First-principles data

crystal	space group	theory	remark	total magnetic moment [μB per formula unit]
Sr3Si2C12	P-6m2	DFT-r2SCAN	-	0.00
LaBiSnS5	Pbam	r2SCAN+rVV10	-	0.00
ZrNbNi4Si4	P4/mmm	DFT-r2SCAN	-	0.00
AgHgTaSe4	I-4	DFT-HSE06	-	0.00
BeGeP2	Pmc21	DFT-r2SCAN	-	0.00
Rb4BiBr3	I41/acd	r2SCAN+rVV10	-	0.00
K9Pb	P-1	DFT-r2SCAN	-	0.00
Sr2Pt3Si5	Ibam	DFT-r2SCAN	-	0.00
RbCdScTe3	R3m	DFT-r2SCAN	-	0.00
RuSe2 (ruthenium diselenide)	Pnnm	r2SCAN+rVV10	-	0.00
MnSiO3 (manganese metasilicate)	C2/c	r2SCAN+U	-	0.00
TlNiScF6	P312	DFT-PBEsol	another spin order may be lower	2.00
PbWO4 (lead tungstate)	Cmc21	r2SCANh	-	0.00
AmSb (americium antimonide)	R-3m	DFT-PBEsol	-	0.00
Ni3Pt11	P2/m	DFT-r2SCAN	the magnetic order is undecided	0.00
cubic perovskite potassium manganese fluoride	-	TPSS	-	0.00
Lu2In	P63/mmc	DFT-r2SCAN	-	0.40
PaUO4	P4/mmm	r2SCAN+U	-	3.0
Fe3CoPdNi	P3m1	MS-PBEl	another spin order may be lower	10.89
BiCu16Zn7AlSi7Te32	Cm	HSEsol	-	0.00
NiPd2O5	P-1	r2SCAN+U+rVV10	-	0.00
Co2VN3	Imm2	DFT-r2SCAN	-	0.00
Cs4Sc3PaSe8	R-3m	r2SCAN+rVV10	-	0.00
Ag4OF2	C2/m	DFT-r2SCAN	-	0.00
Cs2SrCdI6	I4/m	r2SCAN+rVV10	-	0.00
MnFe5Cd4	P4/mmm	DFT-PBEsol	doubtful; another spin order may be lower	11.68
Ga5Al3O12	P1	DFT-HSE06	-	0.00
Cd3SCl4	P3m1	PBE+D3	-	0.00
Ti4GeN3	P63/mmc	r2SCAN+rVV10	-	0.00
PrNi5	P6/mmm	r2SCAN+D3	4f moments left out	1.82
Sr2Pb	Cmce	DFT-r2SCAN	-	0.00
Li3Cu6Al	P21/m	DFT-PBEsol	-	0.00